Calculated properties

* Na2AmCl6 (P42/mnm): r2SCAN+rVV10 shifted to the HSE06 gap long-wavelength index of refraction 1.82, high-frequency dielectric constant 3.31, index of refraction at 589 nm 1.92, zero-frequency electronic birefringence Δn(0) 0.068, birefringence at 589 nm 0.183, photon energy at which the direct absorption coefficient reaches 1 μm⁻¹ 1.93 eV